DFT results

| compound | space group | system | theory | remark | result |
|---|---|---|---|---|---|
| BaSrYCu4O8 | Amm2 | - | HSE06 | - | magnitude of the largest Cu magnetic moment within atomic spheres 0.70 μB |
| Mg2Ag3 | C2/m | - | r²SCAN | - | Re(ε) at 633 nm -9.7; imaginary dielectric function ε2(633 nm) 7.5 |
| MnPt4Cu3 | Pmmm | - | BEEF-vdW | doubtful: it includes the strain energy of another functional's geometry | E_f -0.23 eV per atom |
| tetragonal scheelite bismuth vanadate | - | vanadium-site vacancy (v(V)) | HSE06 | - | (3+/2+) CTL above the VBM 0.41 eV; (3+/2+) CTL below the CBM 2.88 eV; (-/5-) CTL above the VBM 1.60 eV; (-/5-) CTL below the CBM 1.69 eV |